First-principles data

MgCr2Se4 [No. 227] / r2SCAN / cell volume (56 atoms) 1231 Å³ / volume per atom 21.98 Å³
MoCo2B4 [No. 71] / PBEsol / cell volume 112.6 Å³ / number of formula units Z 2
SnSi2 [I41/amd] / GFN1-xTB (tight binding) / cell volume 300.2 Å³ / number of formula units Z 4
ScNbFe2 [No. 123] / r2SCAN / cell volume (Z = 1) 59.60 Å³
Sn5Si3 [P-43m] / LDA / cell volume 220.1 Å³ / number of atoms in the cell 8
K3AgTe [No. 176] / SOGGA / cell volume 383.0 Å³ / number of atoms in the cell 10 / volume per atom 38.30 Å³
A15 vanadium-gallium / r2SCANh / cell volume (8 atoms) 115.0 Å³
AuAg [No. 74] / EAM (force field) / cell volume (Z = 20) 669.8 Å³